LaScNi2Sn2 (space group P-3m1) was studied in MACE-MPA-0 (machine-learned potential), where its energy of formation equals -0.68 eV/atom. MgSc2HfN4 (space group P2/m, #10) was studied in r²SCAN + spin-orbit coupling (remark: The undoped crystal's own electrons and holes change the coefficient by 10 μV/K or more up to 10¹⁸ per cm³ at 300 K, up to 10²⁰ at 600 K and up to 10²⁰ at 900 K, and the second set's often at heavier doping and lower temperature too. Those values, of which some even have their sign reversed, hang on the gap, and on giving electrons and holes the same relaxation time. r2SCAN usually makes a gap too narrow. HSE06 gives these bands a gap of 0.72 eV), where its undoped Seebeck coefficient (300 K) equals -148 μV/K, its undoped Seebeck coefficient (600 K) equals -101 μV/K and its undoped Seebeck coefficient (900 K) equals -87 μV/K. Within HSE12, a neutral sulfur-on-arsenic antisite defect in Sn4AsSeS2 (space group P2/m, #10) (32-atom simulation cell) is found to have a density of states within about 0.4 eV of the Fermi level of 0.244 states/eV per atom. ScAu5 (space group P-62m) was studied in DFT-HSE06, where its bulk modulus equals 132 GPa.